- RbKNa<sub>2</sub>I<sub>4</sub> (P2/m): r2SCAN+rVV10 field gradient Vzz (Rb) -1.60 ×10²¹ V/m², field gradient's asymmetry (Rb) 0.28, quadrupole coupling size (Rb) 5.17 MHz, highest NQR line (Rb) 2.62 MHz, field gradient Vzz (K) -0.65 ×10²¹ V/m², field gradient's asymmetry (K) 0.21
- bixbyite In<sub>2</sub>O<sub>3</sub> (Ia-3), antimony substituting for indium, site 8a at 0 0 0, in the growth that favours it most: r2SCAN with HSE06 band edges (remark: further charges may be stable) formation energy with Fermi level in mid gap -2.53 eV
- Sr<sub>3</sub>IrIn (Pmmn): DFT (r2SCAN) unscreened plasma energy of free electrons 2.48 eV, least unscreened plasma energy over polarisations 1.75 eV, lowest plasmon 9.57 eV, plasmonic quality −ε1/ε2 at 633 nm 0.05, sunlight absorbed by an opaque piece 48 %, daylight through a 10 nm film 38 %
- ScAs on AlP(110): DFT (r2SCAN) interface energy 0.29 J/m²
- Pd<sub>3</sub>Bi<sub>2</sub>S<sub>2</sub> (C2/m): HSE06 + spin-orbit coupling undoped conductivity over relaxation time (300 K) 190 ×10¹⁸ per Ω m s, undoped conductivity over relaxation time (600 K) 190 ×10¹⁸ per Ω m s, undoped conductivity over relaxation time (900 K) 180 ×10¹⁸ per Ω m s
- CaFe2Ga3 (Cmcm): DFT (r2SCAN) largest spin moment within a sphere 2.60 μB, best other order less best altermagnet -399 meV per magnetic atom
- (0 0 1) ZrBi surface (P4/nmm), 12.6 Å film: DFT (r2SCAN) density of states within about 0.2 eV of the Fermi level 0.574 states/eV per atom
- Hg<sub>2</sub>Mg<sub>2</sub>SeTe<sub>3</sub> (P3m1): PET-OMat-S (machine-learned potential) lowest optical phonon at the zone centre (negative if imaginary) 20.64 cm⁻¹
- ordered Mg<sub>0.75</sub>Zn<sub>0.25</sub>S (Pmn2<sub>1</sub>): hybrid DFT (HSE06) theoretical least direct gap 4.25 eV
- W<sub>2</sub>RuNi (P4/mmm): DFT (LDA) volume 13.5 Å³ per atom
- (0 1 0) YbPtGe surface (Pnma), 6.5 Å film: DFT (r2SCAN) mean distance to the nearest neighbour 2.655 Å, distance between the film's outermost nuclei 4.597 Å, shortest distance between two atoms 2.519 Å
- K2ThSeS2 (C2/m), at 300 K: r2SCAN+rVV10 frequency below which heat is carried (50%) 41 cm-1, frequency below which heat is carried (90%) 133 cm-1
- MgHgSn<sub>2</sub>As<sub>4</sub> (I-4), conduction-band electrons: HSE06 + spin-orbit coupling highest power factor over relaxation time (300 K) 0.71 ×10¹⁰ W/(m K² s), highest power factor over relaxation time (600 K) 2.0 ×10¹⁰ W/(m K² s), highest power factor over relaxation time (900 K) 3.8 ×10¹⁰ W/(m K² s)
- BaPr<sub>2</sub>Sc<sub>2</sub>O<sub>7</sub> (P4<sub>2</sub>/mnm), praseodymium vacancy: hybrid DFT (HSE06) (remark: further charges may be stable; 4f levels left out) transition level above valence band (+3/+1) 0.34 eV, transition level below conduction band (+3/+1) 4.83 eV, transition level above valence band (+1/0) 1.06 eV, transition level below conduction band (+1/0) 4.12 eV, transition level above valence band (0/-1) 1.41 eV, transition level below conduction band (0/-1) 3.76 eV
- BaPt2Ga2 (P21/c): DFT (r2SCAN) resistivity times mean free path along worst axis 51.7 ×10⁻¹⁶ Ω m²
- BaCa3Pd (P63/mmc): optB88-vdW (remark: doubtful) density of states within about 0.2 eV of the Fermi level 0.775 states/eV per atom